Calculated properties

[PET-OMAD-S+D3(BJ) (machine-learned potential)] STeZn2 (P-4m2): unit cell volume (4 atoms) = 90.40 Å³, volume per atom = 22.60 Å³
[PBEsol] LaTlO3 (lanthanum thallium oxide) (P6_3/mmc): unit cell volume (Z = 2) = 162.7 Å³
[r²SCAN] Cd3MgSe4 (cadmium magnesium selenide) (I-42m): unit cell volume (16 atoms) = 450.7 Å³
[r2SCAN+U+rVV10] CoH10O16P4 (P-1): unit cell volume (31 atoms) = 289.8 Å³, volume per atom = 9.350 Å³
[optB88-vdW] wurtzite MgTe: unit cell volume = 136.8 Å³, number of formula units Z = 2
[PET-OMAD-S (machine-learned potential)] CsAu (Fm-3m): unit cell volume (8 atoms) = 353.9 Å³
[r²SCAN] MnNi7As2 (manganese nickel arsenide) (I4/mmm): unit cell volume (20 atoms) = 247.6 Å³
[PET-OMat-S (machine-learned potential)] SnPtS4 (tin platinum sulfide) (Imma): unit cell volume (24 atoms) = 551.1 Å³
[r²SCAN] mitrofanovite Pt3Te4: unit cell volume (hexagonal axes, Z = 3) = 512.7 Å³
[PBEsol] ThIrSi3 (thorium iridium silicide) (I4mm): unit cell volume = 173.7 Å³, number of formula units Z = 2
[r²SCAN] MgZnWO5 (magnesium zinc tungsten oxide) (C2/m): unit cell volume (Z = 4) = 450.9 Å³
[HISS+SOC] YHf2 intermetallic (R-3m): unit cell volume (hexagonal axes) = 232.5 Å³, number of formula units Z = 3
[PBEsol] K2CuAs (potassium copper arsenide) (Cmcm): unit cell volume (16 atoms) = 432.9 Å³
[MACE-MPA-0 (machine-learned potential)] C15 Al2Y: unit cell volume (24 atoms) = 488.9 Å³
[PBE+D3(BJ)] Re2S7SeSn2 (P3m1): unit cell volume = 240.1 Å³, number of formula units Z = 1, volume per atom = 20.01 Å³
[PET-OMat-S (machine-learned potential)] Fe5CoPd4 intermetallic (Pmmm): unit cell volume = 133.2 Å³, number of atoms in the cell = 10, volume per atom = 13.32 Å³